Formula	Space group	Case	Theory	Remark	Result	expt.
PdMgCe	P-62m	-	DFT-r2SCAN	-	magnesium electric field gradient (V<sub>zz</sub>) 0.55 ×10²¹ V/m²; asymmetry parameter η of the Mg EFG tensor 0.41; Mg quadrupolar coupling constant C<sub>Q</sub> (absolute value) 2.64 MHz; highest Mg NQR frequency 0.768 MHz	-
CuNi<sub>4</sub>Co	P4/mmm	-	DFT-r2SCAN	-	Fermi-level DOS projected onto Co 3d orbitals (per eV per Co atom) 0.93; Fermi-level DOS projected onto Ni 3d orbitals (per eV per Ni atom) 1.31; Fermi-level DOS projected onto Cu 3d orbitals (per eV per Cu atom) 0.30	-
SnPdTe<sub>4</sub>	P2/m	-	r2SCAN+rVV10	-	unscreened plasma frequency 4.50 eV; r.m.s. Fermi speed 7.20 ×10⁵ m/s; product of resistivity and mean free path 18.2 ×10⁻¹⁶ Ω m²; min. plasma freq. 4.15 eV; max. plasma freq. 5.11 eV; ρλ product along the best axis 14.2 ×10⁻¹⁶ Ω m²	-
full-Heusler InHfPd<sub>2</sub>	-	-	r2SCAN+D3	-	formation enthalpy -0.75 eV/atom	-
GaGd<sub>2</sub>Ge	Amm2	-	DFT-r2SCAN	-	magnetization 1.87 T; spin polarization at E<sub>F</sub> 23 %	-
beta-GaS	-	-	r2SCAN+D4	-	formation enthalpy -0.78 eV/atom	formation enthalpy -46.4 kcal/mol (298 K, combustion calorimetry)
Ti3Pt	Pm-3n	-	DFT-r2SCAN	the magnetic order is undecided	maximum on-site magnetic moment 0.42 μB; magnetization 0.09 T; modulus of the electron spin polarization P(E<sub>F</sub>) 3 %; E(lowest non-FM order) − E(FM) -8 meV per magnetic atom	-
AlGaMgSeSTe<sub>2</sub>	P1	+0.5% biaxial strain in the (010) plane	MACE-MPA-0 (machine-learned potential)	-	mean atomic volume 29.1 Å3/atom	-
PbCPH<sub>6</sub>Br<sub>3</sub>	Pm	-	r2SCAN shifted to the HSE06 gap + SOC	-	calculated absorption onset energy minus bandgap 0.09 eV; E<sub>onset</sub> (direct absorption, α = 10/μm) 2.62 eV; absorption coefficient at 589 nm from direct transitions 2.7 per μm; theoretical maximum power conversion efficiency of a 0.5 μm thick solar cell from direct absorption 28.0 %	-
Ba4CeIr3O12	C2/m	-	DFT-r2SCAN	-	total spin magnetic moment with spin-orbit coupling 0.78 μB per formula unit	-
CrSiSe<sub>2</sub>F	P4/mmm	-	DFT-r2SCAN	-	Re(ε) at 633 nm -1.4; imaginary part of the dielectric constant at a wavelength of 633 nm 4.9	-
KLi2AsS4	I-42m	-	DFT-r2SCAN	-	energy above hull (E<sub>hull</sub>) 0.0 meV/atom; cohesive energy per atom 3.34 eV/atom; crystal density 2.37 g cm⁻³	-
C<sub>6</sub>H<sub>3</sub>N<sub>2</sub>SBr	P-1	missing N atom (VN), site 2i at 0.31 0.73 0.94	r2SCAN+rVV10 with HSE06 band edges	-	(+1/0) defect level above the top of the valence band 0.06 eV; (+1/0) defect level below the bottom of the conduction band 3.19 eV; (0/−1) defect level above the top of the valence band 2.56 eV; (0/−1) defect level below the bottom of the conduction band 0.69 eV	-
Ba<sub>3</sub>SrC<sub>8</sub>O<sub>16</sub>	P1	-	DFT-r2SCAN	-	splitting of the top two valence bands 0.02 eV	-
MoY<sub>6</sub>O<sub>12</sub>	R-3	at 300 K	DFT-r2SCAN	-	phonon frequency below which 50% of the heat is carried 61 1/cm; phonon frequency below which 90% of the heat is carried 173 1/cm	-
ZrTi3Sb2	Pmc21	-	DFT-r2SCAN	-	unscreened plasma frequency 1.99 eV; r.m.s. Fermi speed 2.46 ×10⁵ m/s; product of resistivity and mean free path 32.7 ×10⁻¹⁶ Ω m²; min. plasma freq. 1.72 eV; max. plasma freq. 2.41 eV; ρλ product along the best axis 24.4 ×10⁻¹⁶ Ω m²	-
NbAs	P4/nmm	(001) surface	DFT-r2SCAN	-	work function φ 4.33 eV	-
Mg<sub>3</sub>RbKGeP<sub>4</sub>	P2	+2.4% uniaxial strain along [001], other dimensions held	DFT-PBEsol	-	softest optical mode frequency at q = 0 (negative if unstable) 46.39 1/cm	-
Al<sub>3</sub>Co<sub>2</sub>Si	Fd-3m	-	DFT-r2SCAN	-	unscreened plasma energy of the conduction electrons 2.05 eV; lowest plasmon frequency 20.34 eV; solar absorptivity of the opaque material 46 %; visible transmittance T<sub>vis</sub> at a film thickness of 10 nm 26 %; mean imaginary part of the interband dielectric function from 800 to 2500 nm 44	-
MoCs<sub>2</sub>Br<sub>5</sub>	P4/mmm	-	DFT-PBEsol	not the ground state	Debye temperature Θ<sub>D</sub> from the average sound velocity 127.3 K	-
TaCu<sub>3</sub>Te<sub>3</sub>Se	R3m	-	r2SCAN + SOC	The undoped crystal's own electrons and holes change the coefficient by 10 μV/K or more up to 10¹⁸ per cm³ at 900 K, and the second set's often at heavier doping and lower temperature too. Those values hang on the gap, and on giving electrons and holes the same relaxation time. r2SCAN usually makes a gap too narrow. HSE06 gives these bands a gap of 1.60 eV	intrinsic a-axis thermopower at 600 K 456 μV K⁻¹; intrinsic a-axis thermopower at 900 K 285 μV K⁻¹; intrinsic Seebeck coefficient along the c axis at 600 K 246 μV K⁻¹; intrinsic Seebeck coefficient along the c axis at 900 K 210 μV K⁻¹	-
AgTaS3	Cmcm	(011) surface, ending in half a plane of S over S	DFT-r2SCAN	-	half the trace of the surface stress tensor (tensile positive) 1.6 N/m	-
V2Pd3Pt3	Fmmm	-	DFT-r2SCAN	-	spin polarization near the Fermi level 65.71 %; Voigt–Reuss–Hill shear modulus 100.3 GPa; Young's modulus (Voigt–Reuss–Hill average) 260.5 GPa; maximum atom-resolved spin moment 1.710 μB; Poisson's ratio (Voigt–Reuss–Hill average) 0.298; longitudinal sound velocity v<sub>l</sub> (polycrystalline) 4.949 km s⁻¹	-
Li3AuCl4	R3m	-	PET-MAD-S 1.6+D3(BJ) (machine-learned potential)	-	mean atomic volume 20.9 Å3/atom	-